| formula | symmetry | case | theory | surface ionization energy [eV] |
|---|---|---|---|---|
| Sr9Sn3O2 | P-3m1 | (01-12) surface, ending in half a plane of Sr over Sr3Sn3O2, from the bulk band edges | HSE06 | 2.0 |
| K3Ta2S11 (potassium tantalum sulfide) | C2/c, monoclinic | (001) surface, S (out of KS2) termination above KS (out of KS2) and K, from the bulk band edges | HSE06 | 5.2 |
| NASICON-type MnTi4P6O24 | - | (0001) surface, Ti termination above 3 O, from the bulk band edges | HSE06 | 8.7 |
| KIrF6 (potassium iridium fluoride) | R-3, rhombohedral | (01-12) surface, F termination above F, from the bulk band edges | r2SCAN | 7.3 |
| rutile NiF2 | - | (101) surface, F termination above Ni, from the bulk band edges | HSE06 | 8.8 |
| intermetallic FeAl3 | P4_2/mnm, tetragonal | (101) surface, Fe termination above Al, from the bulk band edges | HSE06 | 5.4 |
| Al6B5O15F3 | P6_3/m, hexagonal | (0001) surface, BO3 termination above 3 Al, from the bulk band edges | HSE06 | 9.2 |
| CaGeSeO6 | P312 | (11-20) surface, 9.8 Å film | r2SCAN | 7.5 |